Simulation summary

- 1T-NbTe2 (P-3m1), -2.4% uniaxial strain along [11-20]: PBEsol+DMFT γ 5.556 mJ/(mol K²); vs experiment: unstrained NbTe2 (C2/m): Sommerfeld coefficient = 3 mJ/(mol K²)
- monoclinic SrMnGa2O6 (C2/c, No. 15): PET-OMat, harmonic, on a structure that the potential relaxed and DFT didn't edge ratio ν_high/ν_low of the lowest-lying vibrational band gap predicted by an ML potential (1 for a gapless spectrum) 1.04, vibrational zero-point energy calculated with a machine learning force field 65.0 meV/atom, vibrational entropy at 298 K from a machine-learning potential 200 J/(mol K)
- triclinic BaBi3Sb (P-1, No. 2): r²SCAN+rVV10 ΔE_hull 97 meV/atom, E_coh 2.95 eV atom⁻¹, density of states at the Fermi level 0.37 per eV per atom, bare electronic specific heat coefficient γ 4.35 mJ/(mol K²), D_calc 8.42 g/cm^3, formation energy per atom including spin-orbit coupling -0.430 eV atom⁻¹
- amorphous Si3N2 (ρ = 2.467 g/cm³): r²SCAN+rVV10 (remark: a learned potential made the glass) vibrational contribution to the entropy at 300 K 1.64 k_B per atom, phonon zero-point energy 90.4 meV/atom
- ScNi4Pd (F-43m): r2SCAN ΔE_hull 18 meV/atom, E_coh 4.81 eV atom⁻¹, density of states at the Fermi level 0.87 per eV per atom, bare electronic specific heat coefficient γ 12.24 mJ/(mol K²), D_calc 8.45 g/cm^3
- hexagonal calcium oxide (CaO) (P6_3/mmc, No. 194): r2SCAN entropy (298.15 K) 39.48 J/(mol K); vs experiment: CaO (lime, Fm-3m): standard entropy = 38.2 J/(mol K)
- monoclinic Co3Pt2Cu2 (C2/m, No. 12): PBEsol+DMFT γ 128.87 mJ/(mol K²)
- NbZn2Al (P4/mmm): PBEsol+DMFT γ 2.396 mJ/(mol K²)
- γ-titanium aluminide (TiAl): PBEsol+DMFT γ 5.852 mJ/(mol K²)
- Y5CoHg4 (P4/mmm), at 1 GPa: PBEsol+DMFT γ 29.40 mJ/(mol K²)
- BaCuTiS3 (Cmcm): r2SCAN heat capacity C_v at 50 K 39.0 J/(mol K), heat capacity C_v at 100 K 86.4 J/(mol K), heat capacity C_v at 200 K 126.6 J/(mol K), heat capacity C_v at 298 K 138.6 J/(mol K), heat capacity C_v at 600 K 146.4 J/(mol K), heat capacity C_v at 1000 K 148.8 J/(mol K)
- orthorhombic TiIrSi (Pnma, No. 62), at 10 GPa: PBEsol+DMFT γ 6.513 mJ/(mol K²)
- RhPt (I41/amd): PBEsol+DMFT γ 9.880 mJ/(mol K²)
- orthorhombic NaEuAsS4 (Ama2, No. 40): r2SCAN heat capacity C_v at 50 K 54.6 J/(mol K), heat capacity C_v at 100 K 104.3 J/(mol K), heat capacity C_v at 200 K 146.3 J/(mol K), heat capacity C_v at 298 K 160.3 J/(mol K), heat capacity C_v at 600 K 170.8 J/(mol K), heat capacity C_v at 1000 K 172.9 J/(mol K)
- Ba2In3Sn (Cm): r2SCAN ΔE_hull 43 meV/atom, E_coh 3.06 eV atom⁻¹, density of states at the Fermi level 0.38 per eV per atom, bare electronic specific heat coefficient γ 5.34 mJ/(mol K²), D_calc 6.13 g/cm^3, formation energy per atom including spin-orbit coupling -0.640 eV atom⁻¹
- AlWO4 (C2/m): r²SCAN+U S_vib at 50 K 3.0 J/(mol K), S_vib at 100 K 13.8 J/(mol K), S_vib at 200 K 48.0 J/(mol K), S_vib at 298 K 83.4 J/(mol K), S_vib at 600 K 167.4 J/(mol K), S_vib at 1000 K 238.8 J/(mol K)